formula & symmetry & theory & remark & result \\
\hline
ditungsten nitride (W2N) & Pmmn & HSEsol & - & unit cell volume 70.40 Å³; number of atoms in the cell 6; volume per atom 11.73 Å³ \\
AlGaS2F2 & Pm & PET-MAD-S 1.6+D3(BJ) (machine-learned potential) & - & unit cell volume 113.7 Å³; number of atoms in the cell 6; volume per atom 18.95 Å³ \\
PbCdAu2S2Se2 & Fmm2 & PBEsol & - & unit cell volume (32 atoms) 835.0 Å³ \\
Au4Ag2Pd & Cmmm & r2SCAN & - & unit cell volume (Z = 2) 242.8 Å³ \\
Rb2SeCl4 & P4/mmm & r²SCAN+rVV10 & - & unit cell volume (7 atoms) 224.6 Å³; volume per atom 32.08 Å³ \\
Cu3NiCo2 & P-3m1 & EAM (force field) & - & unit cell volume (Z = 1) 68.63 Å³ \\
BeCuSb & R-3m & PET-OMAD-S (machine-learned potential) & - & unit cell volume (hexagonal axes) 298.8 Å³; number of atoms in the cell 18; volume per atom 16.60 Å³ \\
Sc5SbSe4Te5 & Cm & MACE-MPA-0 (machine-learned potential) & - & unit cell volume (Z = 2) 898.5 Å³; volume per atom 29.95 Å³ \\
NiCoRu & P3m1 & PBEsol & - & unit cell volume (3 atoms) 34.60 Å³ \\
ilmenite FeTiO3 & R-3 & PBEsol & - & unit cell volume (hexagonal axes) 303.4 Å³; number of atoms in the cell 30 \\
UNCl & P4/nmm & PBEsol & - & unit cell volume (Z = 2) 101.2 Å³ \\
Al3Fe4Mn & P4/mmm & r2SCAN & doubtful: it relaxed to a cell whose proportions differ from the given one's by over 8% & unit cell volume 101.3 Å³; number of formula units Z 1 \\
NiFeCe2N & P4/mmm & r2SCAN & - & unit cell volume (5 atoms) 86.26 Å³ \\
Cu5Ni6Rh & Immm & SevenNet-l3i5 (machine-learned potential) & - & unit cell volume 275.2 Å³; number of atoms in the cell 24 \\
MgSc4Te4Se & R3m & r²SCAN+rVV10 & - & unit cell volume (hexagonal axes) 727.8 Å³; number of formula units Z 3 \\
CdPb2Se3 & Immm & r2SCAN & - & unit cell volume 327.8 Å³; number of atoms in the cell 12 \\
VB2F8 & C2/m & r²SCAN+U+rVV10 & - & unit cell volume 252.1 Å³; number of formula units Z 2 \\
NaScSSe & R3m & r2SCAN & - & unit cell volume (hexagonal axes, 12 atoms) 287.7 Å³; volume per atom 23.97 Å³ \\
Pb3ZrLa4O4 & I4mm & HSE06 & - & unit cell volume 586.0 Å³; number of atoms in the cell 24 \\
PtIrRh6 & P4/mmm & PBEsol & - & unit cell volume (Z = 1) 109.9 Å³ \\
Zr2O & P-3m1 & PBEsol & - & unit cell volume (3 atoms) 47.15 Å³ \\
wurtzite copper(I) iodide & - & PBEsol & - & unit cell volume 106.2 Å³; number of atoms in the cell 4 \\
VZrC & C2/m & PET-OMAD-S (machine-learned potential) & - & unit cell volume 163.0 Å³; number of formula units Z 4 \\
HfZr2TiS8 & C222 & PBEsol & - & unit cell volume 527.2 Å³; number of formula units Z 2 \\
GaAgZnSe2S & P1 & PET-OMat-S (machine-learned potential) & - & unit cell volume 286.2 Å³; number of formula units Z 2 \\
Ni3PdK2O6 & C2/m & PBE+U & - & unit cell volume (24 atoms) 392.2 Å³ \\
InAlO2 & I4mm & HSE06 & - & unit cell volume 119.9 Å³; number of formula units Z 2; volume per atom 14.99 Å³ \\
Mg2GeSe4 & Fd-3m & r²SCAN+D3(BJ)-ATM & - & unit cell volume 1273 Å³; number of atoms in the cell 56 \\
rutile-type iridium oxide & - & MACE-MPA-0 (machine-learned potential) & - & unit cell volume 66.66 Å³; number of atoms in the cell 6; volume per atom 11.11 Å³ \\
Al5PtCu4 & P4/mmm & PBEsol & - & unit cell volume 132.7 Å³; number of atoms in the cell 10; volume per atom 13.27 Å³ \\
Al2CuRh2 & P3m1 & MS-PBEl & - & unit cell volume (5 atoms) 74.55 Å³ \\
Ni5Co & Cmmm & PET-OMat-S (machine-learned potential) & - & unit cell volume (Z = 2) 129.3 Å³ \\